Computed values

crystal & space group & functional & result \\
\hline
Li6Ni5O10 & P-1 & r2SCAN+U & energy above the convex hull 70 meV/atom; N(EF) 0.19 per eV per atom; bare electronic specific heat coefficient γ 9.2 mJ/(mol K²); calculated density 4.42 g/cm³ \\
Ir4Ge3Si & Pm & DFT (r2SCAN) & energy above the convex hull 29 meV/atom; cohesive energy of the solid 6.03 eV atom⁻¹; N(EF) 0.53 per eV per atom; bare electronic specific heat coefficient γ 9.92 mJ/(mol K²); calculated density 13.79 g/cm³; energy of formation including the spin-orbit interaction -0.402 eV atom⁻¹ \\
Sc3CrPd12 & P4/mmm & DFT (r2SCAN) & energy above the convex hull 7 meV/atom; cohesive energy of the solid 4.73 eV atom⁻¹; N(EF) 0.71 per eV per atom; bare electronic specific heat coefficient γ 26.6 mJ/(mol K²); calculated density 9.82 g/cm³ \\
Cs2PaI8 & C2/m & r2SCAN+rVV10 & energy above the convex hull 103 meV/atom; cohesive energy of the solid 2.98 eV atom⁻¹; N(EF) 0.20 per eV per atom; bare electronic specific heat coefficient γ 5.2 mJ/(mol K²); calculated density 4.17 g/cm³; energy of formation including the spin-orbit interaction -1.157 eV atom⁻¹ \\
BaPd2Zn5 & Immm & DFT (r2SCAN) & energy above the convex hull 87 meV/atom; cohesive energy of the solid 2.56 eV atom⁻¹; N(EF) 0.45 per eV per atom; bare electronic specific heat coefficient γ 8.48 mJ/(mol K²); calculated density 7.25 g/cm³ \\
Sr3Ca3Pd4 & Amm2 & DFT (r2SCAN) & energy above the convex hull 64 meV/atom; cohesive energy of the solid 3.32 eV atom⁻¹; N(EF) 0.26 per eV per atom; bare electronic specific heat coefficient γ 6.1 mJ/(mol K²); calculated density 4.87 g/cm³ \\
BaSr3Pd8 & R3m & DFT (r2SCAN) & energy above the convex hull 7 meV/atom; cohesive energy of the solid 4.00 eV atom⁻¹; N(EF) 0.29 per eV per atom; bare electronic specific heat coefficient γ 8.2 mJ/(mol K²); calculated density 8.43 g/cm³ \\
Ti2Rh9Zn & P4/mmm & DFT (r2SCAN) & energy above the convex hull 29 meV/atom; cohesive energy of the solid 5.49 eV atom⁻¹; N(EF) 0.96 per eV per atom; bare electronic specific heat coefficient γ 27.1 mJ/(mol K²); calculated density 10.85 g/cm³ \\